Computed values

HSEsol gives Rb₂PtBrCl₃ (Amm2, orthorhombic) a calculated min. direct gap of 3.33 eV, a calculated band gap including spin-orbit coupling of 3.12 eV, a crystal density of 4.00 g/cc and a decomposition energy ΔE_d (compound minus competing phases) of 1 meV per atom.

HSE (25% exact exchange in Si, 33% in Ge) defect energies with mass action gives germanium (dopant: gallium, concentration: 10^20.42 atoms/cm³, growth temperature: 700 °C) a log10 of the hole concentration in cm⁻³ of 20.42.

r2SCAN gives Li₃Mn₄O₇ (R3, rhombohedral) a magnetization M of 0.50 μ_B/atom.

r2SCAN predicts that AgScSn₂S₆ (C2/m, monoclinic) has a magnetization M of 0.00 μ_B/atom.